Calculations on Al5As3S3 (Pmm2) with DFT-r2SCAN yield a constant-volume specific heat capacity at 298 K of 0.518 J/g·K. With r2SCAN+U, at the ground state's structure, we obtain for Y₃O₄Br (#63) a Ce(III) 5d level depth below EC (est.) of 0.12 eV. Calculations on TaMn₂P₂ (#139) with DFT-PBEsol yield an E_f of -0.58 eV/atom. With r2SCAN+rVV10 shifted to the HSE06 gap, we obtain for KTl₂I₃ (#71) a refractive index for 589 nm light polarised parallel to the a-axis of 2.26, a refractive index nb at 589 nm of 2.33 and a n (E ∥ c, λ = 589 nm) of 2.26. With DFT-r2SCAN, we obtain for ScTi2P (Cmcm) a real relative permittivity (n² − k²) at 633 nm of 0.58 and an imaginary part of the dielectric constant at a wavelength of 633 nm of 17. Calculations on P-4m2 HgCdTe2(100) [zincblende (110)] on F-43m InSb(110), fit 2 with r2SCAN+rVV10 yield an ideal work of adhesion of 0.89 J m-2, a closest atomic contact across the interface of 2.78 Å and an interface dipole Δ of 0.06 eV. Calculations on Rb₃Na₂OsO₆ (#12) with DFT-r2SCAN yield a V/N of 15.6 A^3/atom. With DFT-r2SCAN, we obtain for Ba6Au2In (Immm) an E_f of -0.51 eV/atom. Calculations on P-3m1 HfS₂(0001) with a Pm-3m PrCd(111) overlayer with r2SCAN+rVV10 with HSE06 band edges (remark: this method failed a lab check: a barrier's change between two metals on one substrate; 4f levels left out) yield an n-type barrier height of 0.26 eV and a p-type barrier height of 1.59 eV. Calculations on cubic Pt₃Al (-2.25% uniaxial strain along [111]) with DFT (LDA) yield a lowest ω_opt(Γ) (< 0 if imaginary) of 98.00 cm^-1. Calculations on C₅H₆N₄ (#2) with r2SCAN+rVV10 yield an elastic constant C45 of -4.0 GPa, an elastic constant C46 of 0.2 GPa and an elastic constant C56 of 1.3 GPa. With CHGNet 0.3.0 (machine-learned potential), we obtain for Ca₂OS (#59) a bulk modulus B of 66 GPa. With DFT-HSE06, we obtain for the (110) face of MoRu₂Si (#123) (6.0 Å film) a DOS within ~0.2 eV of EF of 0.538 states/eV per atom. With optB88-vdW, we obtain for Nb₆VPd (#139) a computed VBM–CBM gap of 0.00 eV. Calculations on melt-quenched amorphous Hf₂₈.₂Al₁₂.₁O₂₉.₈N₂₉.₈ with r2SCAN+rVV10 (remark: a learned potential made the glass) yield a phonon heat capacity Cv(500 K) in the harmonic approximation of 0.348 J/g·K and a phonon heat capacity Cv(600 K) in the harmonic approximation of 0.362 J/g·K. With rVV10, we obtain for C22H12S4 (P-1) (remark: doubtful: the cell isn't fully relaxed) a direction-averaged hole mass mh (harmonic mean) of 3.829 m₀.